| Compound | Space group | Functional | Bandwidth of hyperbolic dispersion [eV] | Average imaginary part of the interband relative permittivity (800–2500 nm) |
|---|---|---|---|---|
| LaCuAg2 | C2/c | r²SCAN | 0.00 | 31 |
| orthorhombic Mo₂W₃Nb | Imma, #74 | r²SCAN | 0.00 | 27 |
| tetragonal AuPt₂Ca₅ | I4/mcm, #140 | r²SCAN | 0.00 | 29 |
| orthorhombic BiAlMg₆ | Amm2, #38 | r²SCAN | 0.00 | 78 |
| orthorhombic Ga₃Mg | Pmm2, #25 | r²SCAN | 0.00 | 79 |
| monoclinic Y₆GeSe₃S₂ | C2/m, #12 | r²SCAN | 0.00 | 10 |
| tetragonal AgLiF₅ | I4̄, #82 | r²SCAN | 3.16 | 0.05 |
| rhombohedral Al₄GaAg₂ | R3̄m, #166 | r²SCAN | 0.00 | 68 |
| hexagonal Zn₃Ir₂NiLa₃ | P6̄2m, #189 | r²SCAN | 0.00 | 41 |
| tetragonal Zn₄Cu₄Sr | I4/m, #87 | r²SCAN | 0.00 | 41 |
| tetragonal In₃AuPd₄Ba₂ | P4̄m2, #115 | r²SCAN | 0.00 | 33 |
| ScPd6Pt | P4/mmm | r²SCAN | 0.00 | 46 |